Calculated properties

Q: What does hybrid DFT (HSE06) give for TmYO2(CN2) in P3m1 (remark: 4f levels left out)?
A: The calculated Eg^dir is 5.24 eV.

Task: estimate the r2SCAN+rVV10 result for amorphous Sb17Ge15Te47S21 (remark: a learned potential made the glass).
Answer: specific heat capacity in the harmonic approximation at 500 K 0.249 J/g·K and specific heat capacity in the harmonic approximation at 600 K 0.251 J/g·K

Task: estimate the r2SCAN+DMFT at 600 K with a fixed double counting result for Co2MnGe in Fm-3m.
Answer: percentage of magnetic-ion-derived states at the poorer edge of the DMFT gap Eg, reported as 0 if Eg is zero or set by a wide band 0.00 % and mean persistent Mn moment (DMFT) 3.35 μ_B

Task: estimate the r2SCAN+rVV10 result for BiCuO2 in P21/m, monoclinic.
Answer: mh* (DOS) 3.5 m0, VB effective density of states at 300 K 1.7e+20 cm^-3 and energy separation between the two highest valence bands 0.32 eV

Q: What does hybrid DFT (HSE06) give for Ru in R-3m, rhombohedral?
A: The lowest zone-center optical phonon frequency (negative if imaginary) is 133.6 1/cm.

Q: What does DFT (r2SCAN) give for a copper monotelluride/diamond (100) Schottky contact?
A: The interface energy per unit area is 4.54 J/m².

Q: What does hybrid DFT (HSE06) give for In3(PO4)2 in I-43d, cubic?
A: The calculated Eg^dir is 4.48 eV and the calculated Eg^SOC is 4.48 eV.

Q: What does DFT (r2SCAN) give for K2SiH2F4 in C2/m, monoclinic?
A: The energy separation between the two highest valence bands is 0.40 eV.

Q: What does r2SCAN+rVV10 with HSE06 band edges give for a H interstitial defect in Rb2GeS3 in C2/m, monoclinic (at the chemical potential limit most favorable to the defect)?
A: The formation energy at the VBM for charge state +1 is -0.40 eV, the formation energy at the VBM for charge state 0 is 2.08 eV and the formation energy at the VBM for charge state -1 is 3.63 eV.

Task: estimate the r2SCAN+rVV10 result for Cs4NpS4 in I-42m, tetragonal.
Answer: electric field gradient (EFG) Vzz at cesium nuclei 6.38 ×10²¹ V/m², asymmetry parameter η of the Cs EFG tensor 0.38, magnitude of the Cs quadrupole coupling constant 0.529 MHz, maximum cesium nuclear quadrupole resonance (NQR) frequency 0.112 MHz, electric field gradient (EFG) Vzz at sulfur nuclei -3.44 ×10²¹ V/m² and asymmetry parameter η of the S EFG tensor 0.10

Q: What does r2SCAN+rVV10 with HSE06 band edges give for an O dopant on a P site in MgSnAsP in I212121, orthorhombic?
A: The (+1/0) donor level above the valence band is 0.61 eV, the (+1/0) donor level below the conduction band is 1.10 eV, the (0/-1) acceptor level above the valence band is 0.93 eV and the (0/-1) acceptor level below the conduction band is 0.78 eV.

Q: What does DFT (PBEsol) give for LaMgPd2Zn in I-4m2, tetragonal (at the lattice parameters of SrMgPd2Zn)?
A: The calculated energy gap is 0.0 eV.

Task: estimate the r2SCAN+rVV10 result for Ba2SiTe2Se2 in P21/m (at 600 K).
Answer: median free path ℓ of the phonons that carry heat 8.9 nm, v_median of heat-carrying phonons 1.6 km s⁻¹ and median τ of heat-carrying phonons 4.9 ps

Q: What does DFT (r2SCAN) give for CePdTl in P-62m, hexagonal?
A: The plasma energy ħω_p is 2.34 eV, the RMS Fermi velocity is 2.44 ×10⁵ m/s, the ρλ is 24.7 ×10⁻¹⁶ Ω m², the plasma frequency along the direction where it is lowest is 2.08 eV, the largest principal plasma frequency is 2.80 eV and the product of resistivity and electron mean free path along the most favourable axis is 17.0 ×10⁻¹⁶ Ω m².

Task: estimate the HSE06 with spin–orbit coupling result for electrons as charge carriers in Y2O2(O2) in C2/m, monoclinic.
Answer: thermopower S with 1e+18 carriers/cm³ at 300 K -632 μV/K, thermopower S with 1e+19 carriers/cm³ at 300 K -435 μV/K, thermopower S with 1e+20 carriers/cm³ at 300 K -245 μV/K and thermopower S with 1e+21 carriers/cm³ at 300 K -90 μV/K

Task: estimate the r2SCAN+rVV10 with HSE06 band edges result for a N dopant on a Te site in Mg3TeSe2 in Cc, monoclinic (remark: further charges may be stable).
Answer: zero-phonon line for electron capture in charge state 0 2.50 eV, Franck–Condon relaxation energy on electron trapping by the 0 charge state 0.53 eV, average vibrational quantum for electron capture by a centre of charge 0 24 meV, lower-bound estimate of the Huang–Rhys parameter S for electron trapping in charge state 0 21.9, classical nonradiative multiphonon (NMP) barrier for electron capture in charge state 0 1.84 eV and peak photon energy emitted if electron capture by the 0 charge state is radiative 1.97 eV

Q: What does DFT (r2SCAN) give for the (001) surface of Ba2Zn2B6O13 in P-1 (ending in Zn over 2 O)?
A: The energy of occupied surface states above the valence band maximum is 0.28 eV and the mean in-plane tensile surface stress is -0.3 N/m.

Task: estimate the r2SCAN+rVV10 result for SrCaZnSbAs in Cmc21.
Answer: B0 46 GPa

Task: estimate the r2SCAN+rVV10 result for Sr8P2N3 in C2/m, monoclinic.
Answer: DOS at EF 0.10 per eV per atom

Task: estimate the r2SCAN+D4 result for the (211) surface of dimorphite (As4S3).
Answer: surface formation energy 0.2 J/m²

Task: estimate the r2SCAN+rVV10 result for corundum-type Mg4Ta2O9 in P-3c1.
Answer: shear modulus 87 GPa and Young's modulus (Y) 223 GPa

Q: What does DFT (r2SCAN) give for VFeRuSi in F-43m, cubic?
A: The vanadium 3d density of states at the Fermi energy per eV per vanadium atom is 0.77, the iron 3d density of states at the Fermi energy per eV per iron atom is 0.58, the ruthenium 4d density of states at the Fermi energy per eV per ruthenium atom is 0.39 and the silicon 3p density of states at the Fermi energy per eV per silicon atom is 0.16.

Q: What does hybrid DFT (HSE06) give for Ti3SnO8 in P2/m, monoclinic?
A: The calculated Eg^dir is 3.50 eV, the mass per unit volume is 5.04 g cm⁻³ and the energy relative to competing phases is 39 meV/atom.

Q: What does PET-OMAD-S+D3(BJ) (machine-learned potential) give for LiHfPdGa in F-43m, cubic?
A: The lowest zone-center optical phonon frequency (negative if imaginary) is 165.0 1/cm.

Task: estimate the rev-vdW-DF2 result for Ge2Sn3S4Se6 in P3m1, trigonal (remark: doubtful: it relaxed to a cell whose proportions differ from the given one's by over 8%).
Answer: formation enthalpy -0.3 eV/atom

Task: estimate the r2SCAN+rVV10 result for amorphous In77Zn23 oxide (remark: a learned potential made the glass).
Answer: specific heat capacity in the harmonic approximation at 100 K 0.176 J/g·K, specific heat capacity in the harmonic approximation at 150 K 0.253 J/g·K, specific heat capacity in the harmonic approximation at 200 K 0.310 J/g·K, specific heat capacity in the harmonic approximation at 250 K 0.351 J/g·K, specific heat capacity in the harmonic approximation at 300 K 0.380 J/g·K and specific heat capacity in the harmonic approximation at 400 K 0.415 J/g·K

Q: What does DFT (r2SCAN) give for Ba2CuAgAu6 in C2/m?
A: The reflectivity at 450 nm is 45 %, the reflectivity at 550 nm is 53 %, the reflectivity at 633 nm is 56 % and the reflectivity at 650 nm is 55 %.

Q: What does DFT (r2SCAN) give for Mg3Ir2Si3 in Pnma?
A: The DOS at EF is 0.26 per eV per atom.

Q: What does DFT (r2SCAN) give for TiAl in C2/m, monoclinic (remark: the magnetic order is undecided)?
A: The max. atomic moment is 0.40 μ_B, the volume magnetization μ0M is 0.00 T, the absolute DOS spin polarization at EF is 0.00 % and the energetic preference for ferromagnetism over the lowest-lying alternative ordering is -2.1 meV per magnetic atom.

Task: estimate the DFT (r2SCAN) result for the Ho2AlSi2 (011) surface in Immm, orthorhombic.
Answer: WF 3.5 eV

Q: What does r2SCAN+U give for Ce4NbO10 in R-3m, rhombohedral?
A: The mean Bader atomic volume of cerium is 15.2 Å^3, the mean Bader atomic volume of niobium is 9.3 Å^3 and the mean Bader atomic volume of oxygen is 12.4 Å^3.

Task: estimate the HISS+SOC result for the Y2Pt4InGa (10-10) surface in P-3m1, trigonal (3.8 Å thin film) (remark: doubtful: it includes the strain energy of another functional's geometry).
Answer: surface formation energy 1.9 J/m²